## SrPd(SeO3)2 (space group C2/c)
r2SCAN results
hole–LO-phonon Fröhlich coupling α_h: 3.45
polaronic binding energy of a hole: 159 meV
polaronic hole mass: 4.3 mₑ
average ħω_LO: 43 meV